Task: estimate the r²SCAN + SOC result for conduction-band electrons in PtSeO₃ [P2₁/m, no. 11].
Answer: Seebeck coefficient at 900 K and a carrier concentration of 1e+18 cm⁻³ -795 μV K⁻¹, Seebeck coefficient at 900 K and a carrier concentration of 1e+19 cm⁻³ -597 μV K⁻¹, Seebeck coefficient at 900 K and a carrier concentration of 1e+20 cm⁻³ -399 μV K⁻¹ and Seebeck coefficient at 900 K and a carrier concentration of 1e+21 cm⁻³ -209 μV K⁻¹